DFT results

Zr3Cu2Zn [Cmmm, No. 65] by DFT (r2SCAN) → Drude plasma energy ħΩ_p 3.07 eV, Fermi-surface rms average of v_F 3.18 ×10⁵ m/s, figure of merit ρ_0λ 18.7 ×10⁻¹⁶ Ω m², lowest free-carrier plasma energy 2.94 eV, maximum plasma frequency 3.15 eV, ρλ product along the best axis 17.6 ×10⁻¹⁶ Ω m²
ZnGeAs2 (zinc germanium arsenide) [R3m, No. 160] by DFT (r2SCAN) → Drude plasma energy ħΩ_p 1.62 eV, Fermi-surface rms average of v_F 4.39 ×10⁵ m/s, figure of merit ρ_0λ 86.5 ×10⁻¹⁶ Ω m², lowest free-carrier plasma energy 1.32 eV, maximum plasma frequency 1.76 eV, ρλ product along the best axis 75.4 ×10⁻¹⁶ Ω m²
FeNi14Pd [Amm2] by DFT (r2SCAN) → Drude plasma energy ħΩ_p 5.62 eV, Fermi-surface rms average of v_F 3.55 ×10⁵ m/s, figure of merit ρ_0λ 8.40 ×10⁻¹⁶ Ω m², lowest free-carrier plasma energy 5.40 eV, maximum plasma frequency 5.78 eV, ρλ product along the best axis 8.10 ×10⁻¹⁶ Ω m²
BaMgCuAs2 [I-4m2, No. 119] by DFT (r2SCAN) → Drude plasma energy ħΩ_p 3.23 eV, Fermi-surface rms average of v_F 4.49 ×10⁵ m/s, figure of merit ρ_0λ 21.9 ×10⁻¹⁶ Ω m², lowest free-carrier plasma energy 3.22 eV, maximum plasma frequency 3.24 eV, ρλ product along the best axis 21.1 ×10⁻¹⁶ Ω m²
Mg2Pd3Zn3 [Pmmm, No. 47] by DFT (r2SCAN) → Drude plasma energy ħΩ_p 7.15 eV, Fermi-surface rms average of v_F 9.48 ×10⁵ m/s, figure of merit ρ_0λ 9.63 ×10⁻¹⁶ Ω m², lowest free-carrier plasma energy 6.53 eV, maximum plasma frequency 7.75 eV, ρλ product along the best axis 8.74 ×10⁻¹⁶ Ω m²
BaCaZn [P4/nmm, No. 129] by r²SCAN+rVV10 → Drude plasma energy ħΩ_p 3.32 eV, Fermi-surface rms average of v_F 4.11 ×10⁵ m/s, figure of merit ρ_0λ 19.5 ×10⁻¹⁶ Ω m², lowest free-carrier plasma energy 2.68 eV, maximum plasma frequency 3.60 eV, ρλ product along the best axis 16.2 ×10⁻¹⁶ Ω m²
Ca5Pd2Ag [I4/mcm, No. 140] by DFT (r2SCAN) → Drude plasma energy ħΩ_p 2.82 eV, Fermi-surface rms average of v_F 3.57 ×10⁵ m/s, figure of merit ρ_0λ 24.2 ×10⁻¹⁶ Ω m², lowest free-carrier plasma energy 2.75 eV, maximum plasma frequency 2.86 eV, ρλ product along the best axis 24.1 ×10⁻¹⁶ Ω m²
Sr3Ga8 [Immm, No. 71] by DFT (r2SCAN) → Drude plasma energy ħΩ_p 3.69 eV, Fermi-surface rms average of v_F 6.29 ×10⁵ m/s, figure of merit ρ_0λ 24.9 ×10⁻¹⁶ Ω m², lowest free-carrier plasma energy 1.90 eV, maximum plasma frequency 4.36 eV, ρλ product along the best axis 18.5 ×10⁻¹⁶ Ω m²